DFT results

* cubic TlIrMnTa in F-43m: HISS theoretical Eg 0.96 eV
* cubic TaC(100) on orthorhombic Cu2ZnSiS4(110): r2SCAN+rVV10 with HSE06 band edges (remark: this method failed a lab check: a barrier's change between two metals on one substrate) electron barrier height 1.13 eV, hole barrier height 1.57 eV
* orthorhombic AlGaHf in Cmmm: r2SCAN meta-GGA absorption cross section per unit volume of a small sphere in water from 400 to 700 nm 11 μm²/μm³, absorption cross section per unit volume of a small sphere in water from 700 to 1350 nm 4.9 μm²/μm³
* monoclinic Sn2In2S3 in C2/c: r2SCAN+rVV10 (remark: metallic, and in good metals electrons carry most of the heat) K/G 1.51, longitudinal sound velocity 3.15 km/s, speed of sound (transverse waves) 1.87 km/s, average sound speed v_avg 2.07 km/s, Debye temperature θD 211 K, minimum lattice thermal conductivity κ_min 0.45 W m⁻¹ K⁻¹
* triclinic C7H6N6O6 in P-1: r2SCAN+rVV10 shifted to the HSE06 gap n(589 nm) at 41° from the b axis 1.64, n(589 nm) at 45° from the a axis 2.15, refractive index (589 nm, 24° from c) 2.65
* trigonal ZnLa6Ge2S14 in P3: r2SCAN meta-GGA (remark: signs depend on the cell's orientation) bare electronic contribution to r13 0.41 pm/V, bare electronic contribution to r51 0.41 pm/V, bare electronic contribution to r22 -0.14 pm/V, bare electronic contribution to r33 -0.50 pm/V, bare electronic contribution to r41 0.00 pm/V, bare electronic contribution to r11 0.04 pm/V
* tetragonal ordered Ge0.2Si0.8C in I-4: r2SCAN meta-GGA bulk elastic modulus 220 GPa
* trigonal Pb3Sn3Si2 in P3m1, +0.5% (0001) biaxial strain: DFT (PBEsol) frequency of the lowest Γ-point optical mode (negative values denote imaginary frequencies) 17.98 cm-1
* rhombohedral Y2AsSe in R-3m: r2SCAN meta-GGA ε2 at 3 eV excluding the intraband (Drude) term 6.0, ε2 at 5 eV excluding the intraband (Drude) term 8.1
* MgAs4 in P21/c: r2SCAN meta-GGA formation energy relative to the convex hull 0.0 meV per atom, E_coh per atom 2.94 eV/atom, D_calc 4.59 g/cm3 [lab value: MgAs4 (P41212): density = 4.62 g/cm³]
* triclinic C14H28N12O10 in P-1: r2SCAN+rVV10 average net Bader charge per C atom 1.24 e, average net Bader charge per H atom 0.41 e, average net Bader charge per O atom -1.27 e, average net Bader charge per N atom -1.34 e
* tetragonal ZnNi2Nb2 in P4/mbm: r2SCAN meta-GGA ε2 at 0.5 eV excluding the intraband (Drude) term 51, ε2 at 0.75 eV excluding the intraband (Drude) term 42, ε2 at 1 eV excluding the intraband (Drude) term 41, ε2 at 1.25 eV excluding the intraband (Drude) term 36, ε2 at 1.5 eV excluding the intraband (Drude) term 33, ε2 at 2 eV excluding the intraband (Drude) term 32
* Ti9GaAl2 in P4/mmm: r2SCAN meta-GGA modulus of the aluminum nuclear quadrupole coupling e²Qq/h 0.500 MHz, highest pure quadrupole resonance frequency of aluminum 0.150 MHz
* trigonal SiO2(01-11)/cubic spinel ZnAl2S4(100): r2SCAN+rVV10 shortest distance across the interface 1.70 Å
* tetragonal BeCuSe2 in I-42d: PET-OMat-S (machine-learned potential) mean atomic volume 19.0 Å3/atom
* TiNb2 in Cmcm: optB86b-vdW density of states within about 0.4 eV of the Fermi energy 1.495 states/eV per atom
* monoclinic LiGaN4H8 in P2_1: r2SCAN+rVV10 barrier height for polarisation switching, upper bound 442 meV per atom, upper bound on the polar well depth 8.5 meV per atom, E_nonpolar − E_polar 8.5 meV per atom
* ZnS0.3125Se0.6875/Hg0.25Mg0.75S on ZnSe(001): HSE06+SOC conduction-band edge of Hg0.25Mg0.75S above that of ZnS0.3125Se0.6875 -0.409 eV, valence-band edge of ZnS0.3125Se0.6875 above that of Hg0.25Mg0.75S 0.829 eV, theoretical bandgap of ZnS0.3125Se0.6875 2.459 eV, theoretical bandgap of Hg0.25Mg0.75S 2.879 eV
* hexagonal PtNi3CaB in P6/mmm: r2SCAN meta-GGA Ca-3d N(EF) per eV per Ca atom 0.12, Ni-3d N(EF) per eV per Ni atom 0.39, Pt-5d N(EF) per eV per Pt atom 0.45, B-2p N(EF) per eV per B atom 0.18
* parkerite-type Bi2Ni3S2: r2SCAN meta-GGA Bader volume averaged over Ni sites 12.3 Å^3, Bader volume averaged over Bi sites 24.9 Å^3, Bader volume averaged over S sites 21.1 Å^3
* TlCrH2Cl8 in P-1: r2SCAN+U+rVV10 zz component of the Tl electric-field-gradient tensor in its principal axis system 13.1 ×10²¹ V/m², asymmetry parameter of the electric field gradient at Tl 0.91, zz component of the Cr electric-field-gradient tensor in its principal axis system 1.72 ×10²¹ V/m², asymmetry parameter of the electric field gradient at Cr 0.09, modulus of the chromium nuclear quadrupole coupling e²Qq/h 6.23 MHz, highest pure quadrupole resonance frequency of chromium 3.12 MHz
* Ca2BiO2(AsO4) in Cmc21: r2SCAN meta-GGA zz component of the Ca electric-field-gradient tensor in its principal axis system -2.63 ×10²¹ V/m², asymmetry parameter of the electric field gradient at Ca 0.92, modulus of the calcium nuclear quadrupole coupling e²Qq/h 2.59 MHz, highest pure quadrupole resonance frequency of calcium 0.505 MHz, zz component of the Bi electric-field-gradient tensor in its principal axis system -32.7 ×10²¹ V/m², asymmetry parameter of the electric field gradient at Bi 0.24
* LiSr2AgP2 in P-6m2, on the lattice of LiBa2AgP2: SOGGA11 C44 20.52 GPa, Poisson's ratio νH in the Hill approximation 0.171, longitudinal acoustic velocity (polycrystalline average) 4.083 km/s, transverse elastic wave velocity in the polycrystal 2.573 km/s, θD from elastic constants 282.7 K
* Sc3RuPd2Ge3 in Amm2: r2SCAN meta-GGA L* value 74, a* (CIELAB colour) 2, CIELAB b* 1, CIELAB chroma C* 2